Task: estimate the TM result for fluorite-type PbO₂.
Answer: theoretical electronic band gap 0.00 eV
When PbO2 (β, P42/mnm) is measured, the optical gap is 1.7 eV.